Computed values

[r²SCAN] tetragonal intermetallic IrPtAl2 (space group No. 123): width of the photon-energy range with hyperbolic dispersion = 0.00 eV, average interband ε₂ between 800 and 2500 nm = 25
[r²SCAN] orthorhombic Na2AuAs (sodium gold arsenide) (space group No. 63): bulk modulus B = 34 GPa
[r²SCAN] monoclinic SrAgGe2O6 (space group No. 15): shear modulus = 22.2 GPa, modulus of elasticity in tension = 60.9 GPa, negative ratio of transverse to axial strain = 0.37, mass density = 4.75 g/cm³, bulk modulus B = 76.8 GPa, universal elastic anisotropy index = 1.7
[r2SCAN+rVV10 with HSE06 band edges] C2/m Nb2Se(100) on Ia-3 AgSbF6(110) (remark: this method failed a lab check: a barrier's change between two metals on one substrate): n-type barrier height = 0.364 eV, p-type barrier height = 2.97 eV
[r²SCAN] tetragonal Ca2Pd3GeSi4 (space group No. 115): real part of the dielectric function at 633 nm = -4.3, ε2 at 633 nm = 17
[r2SCAN+rVV10] CsCaPmBr6 (space group P-31c): distance between the nearest promethium and bromine atoms = 2.87 Å, distance between the nearest calcium and bromine atoms = 2.89 Å, distance between the nearest cesium and bromine atoms = 3.56 Å
[r²SCAN] rhombohedral NaCa3IrO6 (sodium calcium iridium oxide) (space group No. 167): computed energy band gap = 0.3 eV
[HSE06 + SOC] orthorhombic Ba2ZnS3 (barium zinc sulfide) (space group No. 62), holes in the valence band: Seebeck coefficient at 900 K and a carrier concentration of 1e+18 cm⁻³ = 709 uV/K, Seebeck coefficient at 900 K and a carrier concentration of 1e+19 cm⁻³ = 511 uV/K, Seebeck coefficient at 900 K and a carrier concentration of 1e+20 cm⁻³ = 316 uV/K, Seebeck coefficient at 900 K and a carrier concentration of 1e+21 cm⁻³ = 140 uV/K
[r2SCAN+rVV10, quasi-harmonic to first order] NaCl (sodium chloride): average linear CTE at room temperature (r2SCAN) = 33.9 ×10⁻⁶ K⁻¹, mode-averaged Grüneisen parameter at room temperature calculated with the r²SCAN functional = 1.58, (∂P/∂T)_V at room temperature (r2SCAN) = 2.85 MPa/K [expt.: linear thermal expansion coefficient = 38.9 10⁻⁶/K, Grüneisen parameter = 1.64 (NaCl structure, 298 K, thermal expansion data)]
[PBEsol+D4+SOC] trigonal Mg2Al2S2Se3 (space group No. 164), uniaxially strained by -4.5% along [1-100]: lowest zone-center optical phonon frequency (negative if imaginary) = 35.22 cm-1
[HSE] In2V0.125Ti0.875O5 (space group No. 62), randomly substituted solid solution: computed energy band gap = 2.3 eV
[HSE] tetragonal Ba2YO4 (barium yttrium oxide) (space group No. 139): computed energy band gap = 0.5 eV
[SevenNet-l3i5+D3(BJ) (machine-learned potential)] hexagonal NaAcSbH (space group No. 187), +2% axial strain along [0001] at fixed cross-section: lowest zone-center optical phonon frequency (negative if imaginary) = 26.54 cm-1
[r²SCAN] tetragonal intermetallic YNb2Ru2 (space group No. 139): elastic constant C11 = 215 GPa, elastic constant C12 = 141 GPa, elastic constant C13 = 125 GPa, elastic constant C33 = 207 GPa, elastic constant C44 = 31.4 GPa, elastic constant C66 = 71.6 GPa
[r2SCAN+rVV10] rhombohedral YOF(0001)/cubic ZnS(111)A interface: W_sep = 0.70 J m⁻², minimum atom–atom distance between film and substrate = 2.16 Å, dipole-induced potential shift at the interface = -0.34 eV
[r2SCAN + SOC] monoclinic CsAlF4·2H2O (space group No. 15), electron carriers: Seebeck coefficient at room temperature and a carrier concentration of 1e+18 cm⁻³ = -406 uV/K, Seebeck coefficient at room temperature and a carrier concentration of 1e+19 cm⁻³ = -215 uV/K, Seebeck coefficient at room temperature and a carrier concentration of 1e+20 cm⁻³ = -69 uV/K